DFT results

compound & space group & system & method & remark & magnetic moment [μB/atom] \\
\hline
V3Rh4Pt & Pmma & - & r²SCAN & - & 0.0 \\
SrCuOSe & P63mc & - & r²SCAN & - & 0.1 \\
NiAg4O & I4/mmm & - & r²SCAN & - & 0.0 \\
Co6CuAg & Pmm2 & at 2.5 GPa & HSE06 & doubtful: the cells may be in different spin or electronic states, so their differences needn't come from the stated change & 1.5 \\
Fe3Rh4Al & Pmmm & - & r²SCAN & - & 1.6 \\
KI & P63/mmc & - & r2SCAN+rVV10 & - & 0.0 \\
CsAgHfS3 & P21/m & - & HSE06 & - & 0.0 \\
Ba2LaTaO6 & C2/m & - & r2SCAN0 & - & 0.0 \\
chi-WCo3 & - & -1.2% biaxial strain in the (0001) plane & r²SCAN & - & 0.4 \\
V5Zn & C2/m & - & r²SCAN & - & 0.0 \\
Mo4Se3 & R-3m & on the lattice of Bi4Se3 & rVV10 & - & 0.9 \\
Mn3VTe8 & R-3m & - & r2SCAN+rVV10 & - & 0.9 \\
TlPbBi & Imm2 & - & r²SCAN & - & 0.0 \\
LiPdH2 & I41/amd & - & r²SCAN & - & 0.0 \\
gillespite (BaFeSi4O10) & - & - & r²SCAN & in its own antiferromagnetic order & 0.0 \\
PbZn16Ti7O32 & C2 & - & r2SCANh & - & 0.0 \\